lithium silver oxide (LiAgO2) (P2_1/c, no. 14), (100) facet
functional: r2SCAN
remark: may be polar
surface energy: 1.6 J/m2

titanium vanadium oxide (TiVO4) (P2_1/c, no. 14)
functional: r2SCAN+U
volume: 10 Å³/atom

Ag10Si4O13 (P-1, no. 2), P on the Si site (P_Si), 2i site at (0.07, 0.97, 0.25)
functional: DD-RSH-CAM
transition level above valence band (+1/0): 2.57 eV
transition level below conduction band (+1/0): 0.05 eV

intermetallic ZrCo4Cu (F-43m, no. 216), parallel (FM) spin order
functional: PBEsol
net magnetic moment: 0.7 μB/atom